DFT results

Formula & Space group & Theory & Remark & Result \\
\hline
chromium tantalum fluoride (CrTaF$_6$) & I4/mmm, tetragonal & mTASK & other calculations of this phase find no net moment & total magnetic moment per formula unit 5.00 μB \\
rhodium mononitride & Fm-3m, cubic & r2SCAN & the magnetic order is undecided & net magnetic moment 0.17 μB per formula unit \\
barium neodymium nitride (BaNdN) & P4/nmm, tetragonal & PBEsol & another spin order may be lower & net moment per formula unit 3.15 μB \\
chromium dihydride & I4/mmm, tetragonal & PBE & - & total magnetic moment 0.00 μB/formula unit \\
potassium yttrium molybdenum oxide (KYMo$_2$O$_8$) & Pbcn, orthorhombic & r2SCAN+rVV10 & - & total spin moment 0.00 μB/formula unit \\
tantalum cobalt boride (Ta$_3$CoB$_6$) & Amm2, orthorhombic & PBE & - & magnetic moment 0.00 μB/formula unit \\
potassium nickel oxide (K$_3$NiO$_3$) & C2/m, monoclinic & r2SCAN+rVV10 & - & magnetic moment 0.00 μB/formula unit \\
As$_2$Te$_2$Se & R-3m, rhombohedral & r2SCAN & - & magnetic moment per formula unit 0.00 μB \\
silver cadmium indium selenide (AgCdInSe$_3$) & Cm, monoclinic & r2SCAN+rVV10 & - & net magnetic moment 0.00 μB per formula unit \\
CoNi$_2$In$_3$ intermetallic & P4/mmm, tetragonal & r2SCAN & another spin order may be lower & magnetic moment per formula unit 1.47 μB \\
Fe2Co2Ni & R3m & LDA & another spin order may be lower & net magnetic moment 8.22 μB per formula unit \\
Lu3V8PO24 & P1 & HSE06 & - & net magnetic moment 0.00 μB per formula unit \\
copper nickel oxide (CuNi$_4$O$_5$) & Pnnm, orthorhombic & r2SCAN+U & - & total magnetic moment 0.00 μB/formula unit \\
barium gold arsenide (Ba$_3$AuAs) & C2/m, monoclinic & r2SCAN+rVV10 & - & total spin moment 0.71 μB/formula unit \\
copper aluminum sulfide (CuAl$_5$S$_8$) & F-43m, cubic & r2SCAN+rVV10 & - & net moment m per formula unit 0.00 Bohr magnetons \\
Sm$_3$Mg$_3$Ag$_2$In intermetallic & P-62m, hexagonal & PBE & 4f moments left out & total spin moment 0.00 μB/formula unit \\